{"compound": "monoclinic Rb2TbTmTe4", "space_group": "P2/m", "method": "HSE06", "remark": "4f levels left out", "theoretical smallest direct band-gap energy Eg,dir [eV]": 1.94}
{"compound": "monoclinic YS2", "space_group": "C2/m", "system": "electrons", "method": "r²SCAN with spin–orbit coupling", "thermoelectric power (TEP) at 600 K with doping of 1e+18 per cubic centimetre [μV K⁻¹]": -536, "thermoelectric power (TEP) at 600 K with doping of 1e+19 per cubic centimetre [μV K⁻¹]": -341, "thermoelectric power (TEP) at 600 K with doping of 1e+20 per cubic centimetre [μV K⁻¹]": -175, "thermoelectric power (TEP) at 600 K with doping of 1e+21 per cubic centimetre [μV K⁻¹]": -105}
{"compound": "orthorhombic Cs3Tl(SO4)2", "space_group": "Pmn2_1", "method": "r2SCAN", "remark": "without LO-TO splitting", "highest-frequency Γ mode without LO–TO splitting [cm-1]": 1149}
{"compound": "rhombohedral TlSrSCl", "space_group": "R3m", "method": "r²SCAN+rVV10", "E_hull [meV atom⁻¹]": 38, "cohesive energy per atom [eV/atom]": 4.01, "ρ_calc [g/cm3]": 4.93, "ΔEf with SOC [eV/atom]": -1.806}
{"compound": "trigonal Sc2C", "space_group": "P-3m1", "method": "OFR2", "average volume per atom [Å3/atom]": 17.7}
{"compound": "garnet Y3Al5O12", "system": "Co_i diffusion, triply positive, unpaired electrons: 4", "method": "r2SCAN", "remark": "this method missed its lab check", "E_mig for diffusion in three dimensions [eV]": 0.99}
{"compound": "orthorhombic YLuInF7", "space_group": "Amm2", "method": "HSE06", "theoretical minimum direct energy gap [eV]": 5.654}
{"compound": "tetragonal Zn4IrCu", "space_group": "I4/mmm", "method": "PET-OMat-S (machine-learned potential)", "Hill-averaged shear modulus GH [GPa]": 46.06, "Young's modulus E in the Hill approximation [GPa]": 119.7, "Poisson's ratio (Voigt–Reuss–Hill average)": 0.299}
{"compound": "RbLiZrF6", "space_group": "P312", "method": "HSE06", "lowest ω_opt(Γ) (< 0 if imaginary) [cm-1]": 61.59}
{"compound": "scheelite LuNbO4", "system": "zirconium substitutional on lutetium, at the defect's most favorable μ limit", "method": "r²SCAN with HSE06 band edges", "remark": "further charges may be stable", "defect formation energy ΔHD,q (q = +1, EF = EV) [eV]": -3.85, "defect formation energy ΔHD,q (q = 0, EF = EV) [eV]": 0.53}
{"compound": "Hf2Zr3Se10", "space_group": "C2/m", "system": "sheet, 2 layers", "method": "r²SCAN+D3(BJ)-ATM", "cleavage energy Ecl [J/m2]": 0.31}
{"compound": "AsCl5", "space_group": "Pmmn", "method": "r²SCAN+rVV10", "electric field gradient Vzz at As [×10²¹ V/m²]": -2.52, "As quadrupolar asymmetry parameter ηQ": 0.56, "absolute value of eQV_zz/h at the arsenic nucleus [MHz]": 18.9, "maximum arsenic nuclear quadrupole resonance (NQR) frequency [MHz]": 9.93}